Simulation summary

- BeZnTeS in Cm: GLLB-SC (remark: doubtful) mean electron effective mass 0.41 m_e
- C16H4Cl4N4 in P-1, P = 6 GPa: r2SCAN+D3(BJ) (remark: doubtful) mean electron effective mass 0.95 m_e
- Li2MnSiSe4 in I-42m, +0.75% biaxial strain in the (001) plane: GGA-PBEsol mean electron effective mass 1.40 m_e
- silver vanadium bromide (AgVBr4) in C2/c: r2SCAN+U+rVV10 mean electron effective mass 5.50 m_e
- yttrium vanadium nitride (YVN2) in P63/mmc: r²SCAN mean electron effective mass 1.80 m_e
- KRbAgRhF6 in F-43m: OFR2 mean electron effective mass 0.93 m_e
- sodium lead iridium hydride (NaPbIrH6) in F-43m: DFT-LDA mean electron effective mass 0.48 m_e
- potassium neodymium dysprosium selenide (K3NdDy2Se6) in C2/m: r2SCAN+rVV10 mean electron effective mass 0.53 m_e
- MgMn5O8 in I-4m2: r2SCAN+U mean electron effective mass 1.40 m_e
- potassium bismuth copper chloride (KBiCu2Cl6) in R-3: r2SCAN+rVV10 mean electron effective mass 0.87 m_e
- CsRbIBr in Imm2: TASK mean electron effective mass 0.42 m_e
- Ba2S3 in I41md: r2SCAN+rVV10 mean electron effective mass 0.79 m_e
- BeHgSi2As4 in I-4: r²SCAN (remark: doubtful) mean electron effective mass 0.28 m_e
- CaMgPF in P4/nmm: DFT-LDA mean electron effective mass 0.37 m_e
- barium vanadium oxide (BaV8O21) in P-1: r²SCAN mean electron effective mass 1.70 m_e
- BeCd3Se2Te2 in Pmm2: SG4 mean electron effective mass 0.09 m_e